Compound & Symmetry & System & Theory & Remark & Result & lab value \\
\hline
NaBH4 & P42/nmc & - & r2SCAN & - & electronic permittivity 2.47; ionic permittivity 4.26; refractive index 1.57; birefringence 0.018; reflectance below the gap 0.049; electronic polarisability 4.20 Å³ per formula unit & NaBH4 (cubic, Fm-3m): refractive index = 1.542 (at 589 nm) \\
Fm-3m YSb(100) on P3121 B2O3(01-11) & - & - & r2SCAN+rVV10 with HSE06 band edges & this method failed a lab check: a barrier's change between two metals on one substrate & electron barrier 2.69 eV; hole barrier 5.82 eV & - \\
CaGeO$_6$Se & P$\bar{3}$1c & - & r2SCAN & - & nearest neighbours (Se–O) 1.80 Å; nearest neighbours (Ge–O) 1.89 Å; nearest neighbours (Ca–O) 2.37 Å & - \\
Ga$_3$Hf$_5$ & P6$_3$/mcm & - & r2SCAN & - & states at the Fermi level 0.67 per eV per atom & - \\
KAlO2 & Pna21 & - & r2SCAN & without LO-TO splitting & highest zone-center phonon frequency 915 cm⁻¹ & - \\
Ni3Sn-type InTi$_3$ & - & -0.5% uniaxial strain along [1-100] & SevenNet-l3i5 (machine-learned potential) & - & volume 18.2 Å³ per atom & - \\
AgNaRbSb & P2$_1$/m & - & r2SCAN+rVV10 & - & field gradient Vzz (Rb) -2.83 ×10²¹ V/m²; field gradient's asymmetry (Rb) 0.20; quadrupole coupling size (Rb) 9.14 MHz; highest NQR line (Rb) 4.60 MHz; field gradient Vzz (Na) 0.51 ×10²¹ V/m²; field gradient's asymmetry (Na) 0.22 & - \\
NiO$_2$Rb$_3$ & P4$_1$2$_1$2 & - & r2SCAN & - & electrons per atom (filled shells, Rb 4p) 5.9; band centre from the valence band top (filled shells, Rb 4p) -12.62 eV; electrons per atom (filled shells, Ni 3d) 8.5; band centre from the valence band top (filled shells, Ni 3d) -1.95 eV; electrons per atom (filled shells, O 2p) 5.2; band centre from the valence band top (filled shells, O 2p) -3.42 eV & - \\
NiIrP & F-43m & - & r2SCAN & - & states at the Fermi level 0.50 per eV per atom & - \\
Pt6CuSb & P4/mmm & - & r2SCAN & - & mean Bader charge (Pt) -0.26 e; mean Bader charge (Cu) 0.48 e; mean Bader charge (Sb) 1.07 e & - \\
BiInSb$_2$Te$_6$ & R3m & - & rVV10 & - & formation energy -0.17 eV per atom & - \\
C$_4$H$_8$BNaO$_4$ & C2/c & - & r2SCAN+rVV10 & - & field gradient Vzz (Na) 1.29 ×10²¹ V/m²; field gradient's asymmetry (Na) 0.80; quadrupole coupling size (Na) 3.25 MHz; highest NQR line (Na) 1.79 MHz; field gradient Vzz (B) -0.64 ×10²¹ V/m²; field gradient's asymmetry (B) 0.07 & - \\
C7H6INO4S & P21/c & - & r2SCAN+rVV10 & - & nearest neighbours (N–I) 2.13 Å & - \\
HK & Fm$\bar{3}$m & - & r2SCAN & - & highest polar longitudinal frequency 798 cm-1 & - \\
Na$_8$O$_6$U & R$\bar{3}$ & at 600 K & r2SCAN+rVV10 & - & lattice thermal conductivity within one 100 nm grain (a) 2.2 W/(m K); lattice thermal conductivity within one 100 nm grain (b) 2.2 W/(m K); lattice thermal conductivity within one 100 nm grain (c) 0.66 W/(m K) & - \\
CdMgSeTe$_2$Zn & C2 & - & r2SCAN & - & hole mass (harmonic mean over directions) 0.316 m_e; highest zone-centre vibration of the computed cell 276.4 cm⁻¹; energy of mixing from MgZn2SeTe2 and MgCd2SeTe2 in the Imm2 structure 0.833 meV/atom & - \\
ilmenite-type ZnSiO3 & R-3 & - & r2SCAN & - & formation energy -2.38 eV per atom & ZnSiO3 (phase not stated): formation enthalpy = -1260 kJ/mol, or -2.612 eV/atom (298 K) \\
Cd$_3$Nb & Pm$\bar{3}$m & - & WC & - & density of states within about 0.2 eV of the Fermi level 0.442 states/eV per atom; mean Fermi velocity 4.615 10⁵ m/s & - \\
AlBCu$_2$Se$_4$ & I$\bar{4}$ & - & r2SCAN & - & field gradient Vzz (Al) -0.48 ×10²¹ V/m²; field gradient's asymmetry (Al) 0.00; quadrupole coupling size (Al) 1.69 MHz; highest NQR line (Al) 0.506 MHz; field gradient Vzz (B) -0.019 ×10²¹ V/m²; field gradient's asymmetry (B) 0.00 & - \\
FeMn$_3$N & Pm$\bar{3}$m & - & r2SCAN+SOC & - & orbital moments (spins along c, N) -0.002 μB; orbital moments (spins along a, N) 0.000 μB & - \\
CrCuNaS$_3$ & P2$_1$/m & - & r2SCAN & - & electrons per atom (filled shells, Cu 3d) 9.6; band centre from the Fermi level (filled shells, Cu 3d) -2.79 eV; electrons per atom (filled shells, Cr 3d) 4.7; band centre from the Fermi level (filled shells, Cr 3d) -2.17 eV; electrons per atom (filled shells, S 3p) 4.8; band centre from the Fermi level (filled shells, S 3p) -2.96 eV & - \\
CdMg$_5$S$_6$ & C2/m & antisite Cd on the Mg sublattice (Cd$_{\mathrm{Mg}}$), site 4g at 0 0.33 0, in the growth that favours it most & r2SCAN with HSE06 band edges & - & formation energy with Fermi level at valence band top (charge +2) 0.88 eV; formation energy with Fermi level at valence band top (charge 0) 0.31 eV & - \\
CaO$_8$P$_2$Sr$_2$(0001) surface & R$\bar{3}$m & terminated by Sr over 3 O & r2SCAN & - & outer atoms move out from slab middle (Sr) -0.17 Å & - \\
La2Mo2O9 & P1 & holes & r2SCAN+SOC & - & Seebeck coefficient at 900 K (doping 1e+18 per cm³) 756 μV/K; Seebeck coefficient at 900 K (doping 1e+19 per cm³) 558 μV/K; Seebeck coefficient at 900 K (doping 1e+20 per cm³) 359 μV/K; Seebeck coefficient at 900 K (doping 1e+21 per cm³) 158 μV/K & - \\